Computed values

At the r2SCAN level, Sc4AuCu3 in No. 123 (fixed Sc4AuZn3 cell) shows an average DOS within approximately ±0.2 eV of the Fermi level of 0.668 states/eV per atom. According to r2SCAN+rVV10, Sn3PtS3Se5 in No. 156 has a ΔHf of -0.5 eV/atom. According to HSE06, La2U2O7 in No. 227 has a largest magnitude of the magnetisation integrated over one U-centred atomic sphere of 1.65 μB. At the r2SCAN level, TiAg4 in No. 87 (remark: doubtful: the average over energy may be far from the value at the Fermi level itself, and can even change the other way) shows an average DOS within approximately ±0.2 eV of the Fermi level of 0.633 states/eV per atom. According to r2SCAN + spin-orbit coupling, mobile holes (h⁺) in silicon monotelluride (SiTe) in No. 36 (remark: The undoped crystal's own electrons and holes change the coefficient by 10 μV/K or more up to 10¹⁸ per cm³ at 600 K and up to 10¹⁹ at 900 K, and the second set's often at heavier doping and lower temperature too. Those values, of which some even have their sign reversed, hang on the gap, and on giving electrons and holes the same relaxation time. r2SCAN usually makes a gap too narrow. HSE06 gives these bands a gap of 0.91 eV) has an absolute Seebeck coefficient S(T = 600 K) at doping level N = 1e+18 cm⁻³ of 528 μV K⁻¹, an absolute Seebeck coefficient S(T = 600 K) at doping level N = 1e+19 cm⁻³ of 483 μV K⁻¹, an absolute Seebeck coefficient S(T = 600 K) at doping level N = 1e+20 cm⁻³ of 292 μV K⁻¹ and an absolute Seebeck coefficient S(T = 600 K) at doping level N = 1e+21 cm⁻³ of 119 μV K⁻¹. At the r2SCAN level, Li2ZnW2O8 in No. 2 shows a distance to the convex hull of 0.0 meV atom⁻¹, an atomisation energy per atom of 5.62 eV/atom, a ρ_calc of 7.03 g/cm³ and a formation energy with SOC of -2.286 eV/atom. At the r2SCAN level, Mo on In's site in amorphous In2O3 (mean over sites, Fermi level at the valence band's top, against bcc Mo and tetragonal In) (remark: the same calculation in HSE06 failed its lab check; a learned potential made the glass; only 1 of 6 sites gave a value) shows a formation energy in charge state +1 of -1.67 eV. According to r2SCAN+U+rVV10, CsLiFe2Cl6 in P1 has a calculated band gap Eg of 3.0 eV. At the r2SCAN level, SrPtGe in P-6m2 shows a 5d orbital population per Pt atom (occupied states) of 9.2, a centre of gravity of the occupied Pt 5d states with respect to the Fermi energy of -3.32 eV, a 4s orbital population per Ge atom (occupied states) of 1.6, a centre of gravity of the occupied Ge 4s states with respect to the Fermi energy of -8.67 eV, a 4p orbital population per Ge atom (occupied states) of 3.3 and a centre of gravity of the occupied Ge 4p states with respect to the Fermi energy of -2.75 eV. According to r2SCAN, lithium aluminum molybdate (LiAlMo2O8) in No. 2 has a hole effective mass at 15° from the normal to the ab plane of 8.3 m_0, a hole eff. mass (24° from [11−1]) of 12 m_0 and a mh* (15° from b) of 22 m_0. At the r2SCAN level, Nb5W in No. 65 shows a ρλ product along the least favorable axis of 6.01 ×10⁻¹⁶ Ω m². According to r2SCAN+U and HSE06, CrSO4·3H2O in No. 9 has a high-frequency dielectric constant of 2.43, a phonon contribution to the static permittivity of 3.38, an optical index n of 1.56, a n_max − n_min of 0.037, a normal-incidence reflectance below the band gap of 0.047 and an electronic polarizability volume of 10.7 Å³ per formula unit. At the r2SCAN with HSE06 band edges level, the B_Si defect in Al4SiC4 in No. 186 (growth conditions most conducive to defect formation) (remark: further charges may be stable) shows a defect formation energy at the valence band maximum (q = +1) of 3.49 eV, a defect formation energy at the valence band maximum (q = 0) of 3.04 eV and a defect formation energy at the valence band maximum (q = -1) of 3.51 eV. At the r2SCAN level, Sc3Y2Al2N7 in No. 160 shows a hole effective mass (harmonic mean over directions) of 0.454 m_0. At the r2SCAN level, ZnInGa2 in P21/m shows an EFG Vzz (Zn) of -1.05 ×10²¹ V/m², an EFG asymmetry parameter η at the Zn site of 0.63, a modulus of the zinc nuclear quadrupole coupling e²Qq/h of 3.09 MHz, a highest NQR transition frequency for Zn of 0.870 MHz, an EFG Vzz (In) of -7.04 ×10²¹ V/m² and an EFG asymmetry parameter η at the In site of 0.82. According to OFR2, In8As3Sb5 in No. 160 has a calculated band gap Eg of 0.0 eV. According to r2SCAN+D3, chromium(II) fluoride (CrF2) in No. 14 (remark: D3 may have made this false) has a spin moment at the Cr site of 3.09 μB. Measurements on it find an ordered moment of 3.96 μB (distorted rutile, for Cr). At the r2SCAN level, Y3Zn2Al4 in No. 12 shows a 11 component of the elastic stiffness tensor in Voigt notation of 171 GPa, a 12 component of the elastic stiffness tensor in Voigt notation of 39.9 GPa, a 13 component of the elastic stiffness tensor in Voigt notation of 19.3 GPa, a 22 component of the elastic stiffness tensor in Voigt notation of 178 GPa, a 23 component of the elastic stiffness tensor in Voigt notation of 40.8 GPa and a 33 component of the elastic stiffness tensor in Voigt notation of 165 GPa. According to r2SCAN, V7W in No. 166 has a volume per atom of 14 Å³/atom. At the the study of a defect (r2SCAN, against HSE06's band edges, with one trapped carrier's self-interaction removed) level, the H_i defect in barium trititanate (BaTi3O7) in No. 11 shows a ΔHf of the defect at EF = E_VBM + Eg/2 in its most favorable growth limit of -0.25 eV. At the HSE06 level, BaAgBiS3 in No. 11 shows a calculated band gap Eg of 1.8 eV. At the r2SCAN level, Rh3Sn in No. 194 shows a spectral width of the indefinite-permittivity range of 0.00 eV and an interband ε2 averaged over 800–2500 nm of 50. At the r2SCAN+rVV10 level, K3La3SnS8 in No. 166 shows a nearest-neighbour bond length d(Sn–S) of 2.62 Å, a nearest-neighbour bond length d(La–S) of 2.86 Å and a nearest-neighbour bond length d(K–S) of 3.20 Å. At the LDA level, Na3CrH6 in No. 12 shows a maximum site-projected spin moment of 2.867 μB. According to PBEsol, Ta2Hf2MoP5 in No. 187 has a ΔHf of -1.0 eV/atom. According to r2SCAN, magnesium boron nitride (Mg3BN3) in No. 123 (under biaxial strain of +1% in the (001) plane) has a strain energy of 1.729 meV atom⁻¹ and an average in-plane stress (σxx + σyy)/2 (tensile > 0) of 2.811 GPa. According to r2SCAN+rVV10, amorphous B0.41Al0.4Si0.19O1.6 (remark: a learned potential made the glass; this method failed its lab check; its conductivities tend to be low) has a 600 K thermal conductivity by the Allen-Feldman (AF) method of 1.08 W m⁻¹ K⁻¹. At the r2SCAN level, Bi3Ni18AsS16 in I4/mmm shows a modulus of rigidity (G) of 52.5 GPa, a Young's modulus E of 138 GPa, a Poisson coefficient of 0.32, a ρ_calc of 6.73 g/cm³, a bulk modulus under hydrostatic loading of 127 GPa and a Ranganathan–Ostoja-Starzewski anisotropy index of 0.20. Experiment gives it a density of 6.52 g/cm³ (arsenohauchecornite, tetragonal, calculated from X-ray cell). According to r2SCAN+rVV10, InGaO3(11-20) [P63/mmc] grown on SrTiO3(110) [Pm-3m] has a work of separation W_sep of 1.50 J/m^2, a closest atomic contact across the interface of 1.90 Å and an interfacial dipole shift of -0.64 eV. At the r2SCAN level, LuNiGa2 in No. 63 shows an orbital-resolved DOS at EF for Lu 5d (eV⁻¹ per Lu atom) of 0.49, an orbital-resolved DOS at EF for Lu 4f (eV⁻¹ per Lu atom) of 0.002, an orbital-resolved DOS at EF for Ni 3d (eV⁻¹ per Ni atom) of 0.29, an orbital-resolved DOS at EF for Ga 4s (eV⁻¹ per Ga atom) of 0.020 and an orbital-resolved DOS at EF for Ga 4p (eV⁻¹ per Ga atom) of 0.21. According to r2SCAN, Cl on O's site in amorphous La2Hf2O7 (mean over sites) (remark: the same calculation in HSE06 failed its lab check; a learned potential made the glass) has an ε(0/+) − Ev of 3.76 eV, an ε(-/0) − Ev of 3.88 eV and an ε(-/+) − Ev of 3.82 eV. At the DD-RSH-CAM level, the Ga_Ge defect in BaGeSiS4 in No. 11 shows an ε(-/+) − Ev of 2.22 eV and an Ec − ε(-/+) of 1.78 eV.